First-principles data

| Crystal | Space group | Case | Functional | Result |
|---|---|---|---|---|
| AgTi2(PO4)3 (silver titanium phosphate) | R-3c, No. 167 | (10-14) slab, outermost layer O, subsurface TiO | r2SCAN | outer atoms move out from slab middle (O) 0.06 Å |
| BaPdIn2 (100) surface | Cmcm, No. 63 | outermost layer BaPdIn2, subsurface BaPdIn2 | r2SCAN | outer atoms move out from slab middle (Ba) -0.09 Å; outer atoms move out from slab middle (Pd) -0.21 Å; outer atoms move out from slab middle (In) 0.02 Å |
| MoBe12 (110) surface | I4/mmm, No. 139 | outermost layer a half-occupied layer of Be, subsurface 2 Be and 2 Be | r2SCAN | outer atoms move out from slab middle (Be) -0.08 Å |
| Fe2Ga3 | P-3m1 | (0001) surface, ending in Ga over Fe | r2SCAN | outer atoms move out from slab middle (Ga) 0.06 Å |